Calculations on an Ag-on-Ti antisite defect (Ag_Ti) in Ag2Ti4O9 (C2/m) (site 4i at 0.3 0 0.61) with r²SCAN with HSE06 band edges (remark: further charges may be stable) yield a no. of unpaired electrons for defect charge -2 of 1 and a no. of unpaired electrons for defect charge -3 of 0.00.
With r²SCAN with HSE06 band edges, we obtain for a Li atom occupying a Sr lattice site (Li_Sr) in CaFe2O4-type SrSc2O4 a no. of unpaired electrons for defect charge +1 of 0.00, a no. of unpaired electrons for defect charge 0 of 1 and a no. of unpaired electrons for defect charge -1 of 0.00.